First-principles data

formula; symmetry; theory; result
W3Ce2O12; #15; r²SCAN+U shifted to the HSE06 gap; "index of refraction for b-polarized light (589 nm) 1.97; refractive index at 589 nm nearly normal to the bc plane 2.00; RI at 589 nm (5° from the c axis) 2.03"
ZnSn3P4O14; #14; r²SCAN shifted to the HSE06 gap; "RI at 589 nm (6° from the c axis) 1.89; refractive index at 589 nm nearly normal to the bc plane 2.10; index of refraction for b-polarized light (589 nm) 2.32"
Ga2BaGeS6; #1; r²SCAN shifted to the HSE06 gap; "refractive index at 589 nm in a direction 34° from the b axis 2.39; 589 nm refractive index along an indicatrix axis inclined at 29° to a 2.39; RI at 589 nm (59° from the c axis) 2.45"
Zn2KCs3Br8; #164; r²SCAN+rVV10 shifted to the HSE06 gap; "n(E ⊥ c) at 589 nm 1.72; nc(589 nm) 1.75"
PbLiCsBr4; #11; r²SCAN shifted to the HSE06 gap+SOC; "index of refraction for b-polarized light (589 nm) 2.00; refractive index at 589 nm nearly normal to the bc plane 2.05; RI at 589 nm (6° from the c axis) 2.12"
SrS2; Immm; r²SCAN+rVV10 shifted to the HSE06 gap; "refractive index at 589 nm for light polarized along a 2.52; index of refraction for b-polarized light (589 nm) 2.01; nc(589 nm) 2.04"
C2H10BGa; #19; r²SCAN+rVV10 shifted to the HSE06 gap; "refractive index at 589 nm for light polarized along a 1.67; index of refraction for b-polarized light (589 nm) 1.68; nc(589 nm) 1.65"
Al2MgB28; #8; r²SCAN shifted to the HSE06 gap; "refractive index approximately perpendicular to (001) at a wavelength of 589 nm 3.30; 589 nm refractive index along an indicatrix axis inclined at 9° to a 3.42; index of refraction for b-polarized light (589 nm) 3.49"
BaAcBS4; P21/m; r²SCAN shifted to the HSE06 gap; "589 nm refractive index along an indicatrix axis inclined at 47° to a 2.36; index of refraction for b-polarized light (589 nm) 2.37; RI at 589 nm (29° from the c axis) 2.42"
CdBiO2F; #11; r²SCAN+rVV10 shifted to the HSE06 gap; "589 nm refractive index along an indicatrix axis inclined at 16° to a 2.04; RI at 589 nm (20° from the c axis) 2.12; index of refraction for b-polarized light (589 nm) 2.14"
C14H17BrCl2N2S; #2; r²SCAN+rVV10 shifted to the HSE06 gap; "refractive index at 589 nm in a direction 26° from the b axis 1.71; 589 nm refractive index along an indicatrix axis inclined at 18° to a 1.78; RI at 589 nm (43° from the c axis) 1.91"
Ag3RuF6; P21/c; r²SCAN shifted to the HSE06 gap; "index of refraction for b-polarized light (589 nm) 1.85; RI at 589 nm (5° from the c axis) 1.87; refractive index at 589 nm nearly normal to the bc plane 1.89"